1. C10H20O2 in P2_1: HSE06 theoretical band gap 7.22 eV
2. FeMoPt4 in C2/m: r2SCAN log moment slope with log volume 0.76, hydrostatic bulk modulus 258 GPa